When Y2Te3 in Immm is calculated with a calculation of effective masses (r²SCAN on HSE06+D3's structure, without spin-orbit coupling), the electron mass in the lightest direction is 0.20 mₑ, the electron mass in the heaviest direction is 1.00 mₑ, the density-of-states mass of the electrons is 0.44 mₑ, the electrons' distance to the next band at their edge is 1.45 eV, the electrons' least distance to the next band, among the states near their edge is 0.95 eV and the distance from the electrons' edge to the other spin's is 0.00 eV.